Compound, Space group, System, Functional, Remark, Result
V₂MoZn, P4/mmm, -, r²SCAN, -, volume 14.2 Å³/atom
CaBi, P63/mmc, -, rev-vdW-DF2, -, formation energy -0.82 eV/atom
Al₂W₃N₆, P6₃22, (112̄0) face, r²SCAN, -, surface energy 2.86 J/m2
BaAg2O2, I41/amd, "Cl on O's site, in equilibrium with the phases into which the crystal would decompose", r²SCAN with HSE06 band edges, further charges may be stable, formation energy with Fermi level at valence band top (charge -1) 5.61 eV